First-principles data

* Th9Ni2As9 [I4/mmm]: r2SCAN unit-cell volume (Z = 2) 1000 Å³
* Ba2Co2O5 [C2]: r2SCAN+U unit-cell volume 283.0 Å³, number of atoms in the cell 18, volume per atom 15.72 Å³
* Cu2MnAl Heusler alloy [Fm-3m]: vdW-DF2 unit-cell volume 222.9 Å³, number of formula units Z 4
* TiAl8 [I4/mmm]: SevenNet-l3i5 (machine-learned potential) unit-cell volume 289.6 Å³, number of atoms in the cell 18, volume per atom 16.09 Å³
* InGa3N3As [P3m1]: GFN1-xTB (tight binding) unit-cell volume (Z = 1) 130.3 Å³
* Ti3BC [R-3m]: r2SCAN unit-cell volume (hexagonal axes, 30 atoms) 369.9 Å³
* Ti2Ru [P-3m1]: HSE06 unit-cell volume (6 atoms) 90.68 Å³
* Tl2Bi2US6 [C2/m]: r2SCAN+rVV10 unit-cell volume (22 atoms) 632.9 Å³, volume per atom 28.77 Å³
* MgCdSi2P4 [I-4]: PET-MAD-S 1.6 (machine-learned potential) unit-cell volume 337.7 Å³, number of formula units Z 2
* Sn3C [P63mc]: HISS unit-cell volume (8 atoms) 190.8 Å³
* Ca3FeRhO6 [R-3c]: r2SCAN unit-cell volume (hexagonal axes, 66 atoms) 779.5 Å³
* IrOBr [Pmmn]: r2SCAN+D3(BJ) unit-cell volume 108.1 Å³, number of formula units Z 2
* Rb2Na9LiO6 [Pm]: r2SCAN unit-cell volume 266.6 Å³, number of formula units Z 1
* Cs2TaTe3 [Imm2]: PBE unit-cell volume 994.6 Å³, number of formula units Z 4
* RuCd6 [Fm-3m]: r2SCAN unit-cell volume 576.8 Å³, number of formula units Z 4, volume per atom 20.60 Å³
* Ti2Ni3Bi3 [P3m1]: r2SCAN+rVV10 unit-cell volume (Z = 1) 160.2 Å³
* CaZn4O5 [Cm]: r2SCAN unit-cell volume (20 atoms) 254.2 Å³
* Ba3As2P [P-62m]: vdW-DF3-opt1 unit-cell volume (Z = 2) 406.2 Å³
* MgCd4S5 [R3m]: MACE-MPA-0 (machine-learned potential) unit-cell volume (hexagonal axes) 769.7 Å³, number of formula units Z 3
* SrPb2Br6 [R-3m]: rVV10 unit-cell volume (hexagonal axes, 27 atoms) 963.4 Å³
* Ni2Pt4Cu3 [C2/m]: r2SCAN unit-cell volume 236.9 Å³, number of formula units Z 2, volume per atom 13.16 Å³
* TaMoTe4 [P-6m2]: LDA unit-cell volume (6 atoms) 145.4 Å³
* Mn4PdNi [Amm2]: r2SCAN unit-cell volume 134.2 Å³, number of formula units Z 2
* ordered Hf0.5Zr0.5O2 [P-4m2]: PET-OMAD-S (machine-learned potential) unit-cell volume 65.85 Å³, number of atoms in the cell 6, volume per atom 10.97 Å³
* K2AgInCl6 [Fm-3m]: revPBE+D3(BJ) unit-cell volume 1117 Å³, number of formula units Z 4
* Bi2O2S [Pnnm]: r2SCAN+rVV10 unit-cell volume (10 atoms) 176.0 Å³
* SrCu2O4 [I41/a]: PET-OMat-S (machine-learned potential) unit-cell volume (Z = 4) 347.4 Å³
* W2NbC3 [Immm]: PBE unit-cell volume (12 atoms) 128.8 Å³, volume per atom 10.74 Å³
* CsKBr2 [P-3m1]: PBEsol unit-cell volume 162.4 Å³, number of formula units Z 1
* Lu2Cr2C3 [C2/m]: PBEsol unit-cell volume (14 atoms) 173.0 Å³
* ScPd2Cd [Fm-3m]: TM unit-cell volume (Z = 4) 272.8 Å³
* Ta5AlB2 [I4/mcm]: r2SCAN unit-cell volume 460.5 Å³, number of formula units Z 4, volume per atom 14.39 Å³